Computed values

At the r2SCAN level, Ta<sub>2</sub>C [#62] shows an imaginary part of the interband dielectric function at 3 eV of 16 and an imaginary part of the interband dielectric function at 5 eV of 11. According to MS-B86bl, NbNi<sub>2</sub>Cu<sub>3</sub>Al<sub>2</sub> [#156] has a D(E) averaged from about 0.2 eV below to about 0.2 eV above E<sub>F</sub> of 0.498 states/eV per atom. According to r2SCAN, MgAl2S4 [Pnma] has a V<sub>zz</sub>(Mg) of -0.116 ×10²¹ V/m², an EFG asymmetry (Mg) of 0.92, a Mg quadrupolar coupling magnitude of 0.557 MHz and a highest Mg NQR frequency of 0.149 MHz. According to PBEsol, MnFe<sub>2</sub> [#63] (-1.2% biaxial strain parallel to (100)) has a V/N of 9.8 A^3/atom. At the r2SCAN level, NiAgAl<sub>2</sub> [#123] shows an electronic density of states at the Fermi level N(E<sub>F</sub>) of 0.23 per eV per atom. According to HSE06, BiGa2CrO6 [C2/c] has a calculated minimum direct band gap of 3.74 eV and a calculated E<sub>g</sub> (with SOC) of 3.61 eV. At the r2SCAN level, HfTi2NiPd3As4 [Pm] shows a Pd 4d electron count per atom (filled states) of 9.2, a DOS-weighted average of E − E<sub>F</sub> over occupied Pd 4d states of -3.84 eV, an As 4s electron count per atom (filled states) of 1.6, a DOS-weighted average of E − E<sub>F</sub> over occupied As 4s states of -12.12 eV, an As 4p electron count per atom (filled states) of 3.8 and a DOS-weighted average of E − E<sub>F</sub> over occupied As 4p states of -4.24 eV. At the r2SCAN, from the optical spectrum level, Ca<sub>4</sub>InO<sub>5</sub> [#87] shows a ħω_p (Drude) of 2.22 eV. At the r2SCAN level, La<sub>2</sub>PdSn<sub>3</sub> [#8] shows a stiffness matrix element C<sub>46</sub> of -10.9 GPa. According to r2SCAN+rVV10, Zr<sub>2</sub>Te<sub>3</sub> [#11] has an imaginary part of the interband dielectric function at 0.5 eV of 51, an imaginary part of the interband dielectric function at 0.75 eV of 38, an imaginary part of the interband dielectric function at 1 eV of 20, an imaginary part of the interband dielectric function at 1.25 eV of 9.7, an imaginary part of the interband dielectric function at 1.5 eV of 8.1 and an imaginary part of the interband dielectric function at 2 eV of 8.7. At the r2SCAN level, Mn3Ge2 [R-3m] shows a max. atomic-sphere spin moment m<sub>s</sub> of 3.21 μB and a stabilization energy of the best altermagnetic state over the best competing magnetic state of -109 meV per magnetic atom. At the r2SCAN+U level, Ho<sub>2</sub>NiB<sub>4</sub>O<sub>10</sub> [#14] (at 600 kelvin) shows a median phonon mean free path for heat conduction of 32 nm, a median v<sub>g</sub> (heat carriers) of 3.7 km/s and a median lifetime of the phonons responsible for heat conduction of 9.4 ps. According to r2SCAN+U and HSE06, K<sub>2</sub>Fe(SO<sub>4</sub>)<sub>2</sub>·2H<sub>2</sub>O [#2] has a frequency of the most intense IR-active phonon of 1042 cm-1, an intensity of the strongest IR band of 1506 km/mol, a ΣI_IR of 12889 km/mol and a highest polar longitudinal optical phonon frequency of 3628 cm-1. According to r2SCAN, Ag<sub>4</sub>Al<sub>3</sub>GaTe<sub>8</sub> [#8] (-1.5% axial strain in the [001] direction) has a V/N of 30.9 A^3/atom. According to r2SCAN+rVV10, Si<sub>0.75</sub>Mg<sub>0.25</sub>O<sub>1.75</sub> glass (remark: a learned potential made the glass) has a mean Born effective charge of magnesium of 2.01 e, a mean Born effective charge of oxygen of -1.65 e and a mean Born effective charge of silicon of 3.18 e. According to r2SCAN, MgB<sub>2</sub>GeO<sub>6</sub> [#148] (remark: without LO-TO splitting) has a highest-frequency Γ mode without LO–TO splitting of 1237 cm-1. At the MEAM (force field) level, PdNi6 [R-3m] shows a V/N of 11.6 A^3/atom. At the DD-RSH-CAM level, BaAl2S4 [I422] shows a calculated bandgap of 5.68 eV. When BaAl2S4 (cubic, Pa-3) is measured, the band gap is 4.1 eV. At the r2SCAN level, ZnO [P3m1] shows a largest electro-optic tensor element r<sub>ij</sub> of 4.25 pm/V, a max. electro-optic FOM (n³r) of 40.2 pm/V and a maximum electro-optic figure of merit n³r/ε (ε along the field) of 4.27 pm/V. According to r2SCAN, Mn2CoGe [F-43m] (at 8 GPa) (remark: doubtful) has a V/N of 11.5 A^3/atom. At the r2SCAN level, Hf<sub>2</sub>NbAl [#123] shows an imaginary part of the interband dielectric function at 0.5 eV of 59, an imaginary part of the interband dielectric function at 0.75 eV of 43, an imaginary part of the interband dielectric function at 1 eV of 39, an imaginary part of the interband dielectric function at 1.25 eV of 34, an imaginary part of the interband dielectric function at 1.5 eV of 29 and an imaginary part of the interband dielectric function at 2 eV of 22. At the r2SCAN level, HfSn(PO<sub>4</sub>)<sub>2</sub> [#12] shows a shortest P–O bond length of 1.50 Å, a shortest Hf–O bond length of 2.02 Å and a shortest Sn–O bond length of 2.46 Å. According to MS1, an I dopant on a Br site (I<sub>Br</sub>) (site 3 of 4) in Sc<sub>7</sub>CBr<sub>12</sub> [#146] (1/24 substitution) has a D(E) averaged from about 0.4 eV below to about 0.4 eV above E<sub>F</sub> of 0.377 states/eV per atom. At the r2SCAN + SOC level, hole-type charge carriers in Hf<sub>2</sub>ZrGeO<sub>8</sub> [#121] shows a (S²σ/τ)_max at T = 300 K of 22 ×10¹⁰ W/(m K² s), a (S²σ/τ)_max at T = 600 K of 41 ×10¹⁰ W/(m K² s) and a (S²σ/τ)_max at T = 900 K of 44 ×10¹⁰ W/(m K² s).